Simulation summary

HfTi2SiO8 (#12) was studied in SevenNet-0+D3(BJ) (machine-learned potential), where its volume of the unit cell equals 246.0 Å³ and its number of formula units Z equals 2.
Within PBE+D3(BJ), Hf2PS2Cl (Pm) is found to have a unit cell volume (6 atoms) of 131.6 Å³.
KAg3SnSe4 (#215) was studied in PBEsol+SOC, where its unit cell volume (Z = 1) equals 275.9 Å³.
FeTaNbO6 (#8) was studied in HSE06 hybrid DFT, where its conventional cell volume equals 224.0 Å³ and its number of formula units Z equals 2.
CsTaN2 (#122) was studied in DFT (PBE), where its unit cell volume equals 349.4 Å³, its number of atoms in the cell equals 16 and its volume per atom equals 21.84 Å³.
FePtPd3Cu3 (#25) was studied in EAM (force field), where its volume of the unit cell equals 106.0 Å³ and its number of atoms in the cell equals 8.
Si3Se (Cmcm) was studied in r2SCANh, where its unit-cell volume (16 atoms) equals 361.9 Å³ and its volume per atom equals 22.62 Å³.
Within r2SCAN+rVV10, W7HgTeSe (P4/nmm) is found to have a unit cell volume (20 atoms) of 374.2 Å³.
Within DFT (PBEsol), MgHfCu2 (P4/mmm) is found to have a unit cell volume (Z = 1) of 63.84 Å³ and a volume per atom of 15.96 Å³.
Within rigid-ion Morse (force field), ZnTiO3 (I4/mcm) is found to have a volume of the unit cell (20 atoms) of 211.9 Å³ and a volume per atom of 10.60 Å³.
C2Si3 (#160) was studied in PET-OMat-S (machine-learned potential), where its cell volume (hexagonal axes, 30 atoms) equals 355.7 Å³ and its volume per atom equals 11.86 Å³.
Within DFT (PBEsol), TiCoIr2 (P4mm) is found to have a unit cell volume (4 atoms) of 54.08 Å³.